Computed values

Within PET-MAD-S 1.6 (machine-learned potential), c-BAs is found to have a unit cell volume (8 atoms) of 109.5 Å³.

Within DFT-PBEsol, GaAl3Zn4Rh4Ir4 in P-42m, No. 111 is found to have a unit cell volume (16 atoms) of 212.1 Å³.

Within DFT-HSE06, double antiperovskite Li6OSI2 is found to have a unit cell volume of 677.2 Å³ and a number of atoms in the cell of 40.

Within DFT-PBEsol, GeO2 in P6422, No. 181 is found to have a unit cell volume of 147.8 Å³ and a number of atoms in the cell of 9.